DFT results

C2GaHf4 (Cmcm) was studied in r2SCAN, where its 2p orbital population per C atom (occupied states) equals 3.4 and its mean energy of the filled carbon 2p states measured from the Fermi level equals -3.27 eV.
Within PBEsol, Nb5Si3 (I4/mcm) (+3% uniaxial strain along [100]) is found to have a density of electronic states g(E) within roughly 0.4 eV on either side of the Fermi level of 0.444 states/eV per atom, a strain-induced change in total energy of 14.48 meV atom⁻¹ and a uniaxial normal stress (compression negative) of 9.580 GPa.
CB electrons in Ge7Si9 (Pm) was studied in r2SCAN + SOC (remark: The undoped crystal's own electrons and holes change the coefficient by 10 μV/K or more up to 10¹⁸ per cm³ at 600 K and up to 10¹⁹ at 900 K, and the second set's often at heavier doping and lower temperature too. Those values hang on the gap, and on giving electrons and holes the same relaxation time. r2SCAN usually makes a gap too narrow. HSE06 gives these bands a gap of 0.95 eV), where its maximum power factor per unit relaxation time (PF/τ) at 300 K equals 13 ×10¹⁰ W/(m K² s), its maximum power factor per unit relaxation time (PF/τ) at 600 K equals 37 ×10¹⁰ W/(m K² s) and its maximum power factor per unit relaxation time (PF/τ) at 900 K equals 67 ×10¹⁰ W/(m K² s).
Ca2CuGe4Pd3 (P-4m2) was studied in r2SCAN, where its 4p orbital population per Ge atom (occupied states) equals 3.1 and its mean energy of the filled germanium 4p states measured from the Fermi level equals -3.17 eV.
Within r2SCAN+rVV10, Cs3Te3Ti (C2/m) is found to have a ΔH_f of -1.19 eV per atom.
Within r2SCAN, RbErBeF6 (P21/m) (remark: 4f levels left out) is found to have an energy above the hull (EAH) of 0.0 meV atom⁻¹ and a density ρ of 5.17 g/cm^3.
Within r2SCAN, P5Re2 (P-1) is found to have an elastic stiffness constant C11 of 325 GPa, an elastic stiffness constant C12 of 91.2 GPa, an elastic stiffness constant C13 of 114 GPa, an elastic stiffness constant C22 of 379 GPa, an elastic stiffness constant C23 of 77.8 GPa and an elastic stiffness constant C33 of 312 GPa.
O18Sc6Sr7Ti (R-3) was studied in HSE06, where its calculated energy gap equals 4.89 eV.